Crystal, Space group, System, Method, Remark, Result
Cu3TcO4, P-43m, -, r²SCAN+U, -, net moment per magnetic atom with spins free to turn 0.00 μB
orthorhombic Ge3 Se1 Sn2 Te4(010), "Imm2, no. 44", 12.0 Å film, LDA, -, surface ionization energy 4.10 eV
triclinic C14H18O12S2Zn, "P-1, no. 2", -, r²SCAN and r²SCAN+rVV10, -, highest polar longitudinal frequency 3691 cm-1
Sc3RhZn2, Cmmm, -, r2SCAN, -, states at the Fermi level per eV per atom of its element (Sc 3d) 0.75; states at the Fermi level per eV per atom of its element (Rh 4d) 0.32; states at the Fermi level per eV per atom of its element (Zn 3d) 0.015
Au3Ti/HfO2, -, -, r2SCAN, a learned potential made the glass; this method failed a lab check: effective work function on HfO₂, effective work function 3.98 eV
rhombohedral Co2 Ir1 Pt1(11-20), "R-3m, no. 166", 4.0 Å film, HSE06, doubtful: it includes the strain energy of another functional's geometry, surface energy 2.14 J/m²
triclinic C28H12F4N4O2S2, "P-1, no. 2", -, r²SCAN+rVV10, -, "electrons per atom (filled shells, C 2p) 2.5; band centre from the valence band top (filled shells, C 2p) -5.58 eV; electrons per atom (filled shells, H 1s) 0.7; band centre from the valence band top (filled shells, H 1s) -5.76 eV; electrons per atom (filled shells, O 2p) 4.1; band centre from the valence band top (filled shells, O 2p) -4.60 eV"
trigonal Pt2 Rh1 Si2 Y1, "P-3m1, no. 164", -, r2SCAN, -, reflectance (450 nm) 45 %; reflectance (550 nm) 55 %; reflectance (633 nm) 60 %; reflectance (650 nm) 61 %
orthorhombic Al2 La1 Pd1, "Cmcm, no. 63", -, r2SCAN, -, energy of formation -0.76 eV per atom
trigonal Cl6 Cs1 Np1 V1, "P312, no. 149", -, r²SCAN+U, -, energy above hull 68 meV/atom; density 3.32 g/cm³
cubic LiF(100) on an orthorhombic Sb2Se3(100) substrate, -, -, r²SCAN+rVV10, -, work of separation 0.19 J/m²; shortest distance across 2.76 Å; interface dipole -0.09 eV
triclinic C4 Nb1 W2 Zr1, "P-1, no. 2", -, SCAN+rVV10, doubtful: it includes the strain energy of another functional's geometry, energy relative to the P2/m order 27.67 meV/atom
hexagonal Bi1 C2 Hf4 P1, "P-6m2, no. 187", -, r2SCAN, -, states at the Fermi level per eV per atom of its element (Hf 5d) 0.55; states at the Fermi level per eV per atom of its element (C 2p) 0.091; states at the Fermi level per eV per atom of its element (Bi 6s) 0.059; states at the Fermi level per eV per atom of its element (Bi 6p) 0.54; states at the Fermi level per eV per atom of its element (P 3p) 0.11
cubic sodium tetrathiotantalate, "P-43m, no. 215", -, r2SCAN, -, mean electron mass 2.24 electron masses
monoclinic Al1 Mn3 Te6, "Pm, no. 6", at 300 K, r²SCAN+rVV10, -, cubic forces at classical thermal displacements percent of harmonic 24; four phonon percent of heat carrying phonons scattering 11; tunnelling percent of conductivity 5
rhombohedral Ac1 Cl1 F1 I1, "R3m, no. 160", -, r²SCAN+rVV10, -, energy of formation -3.14 eV per atom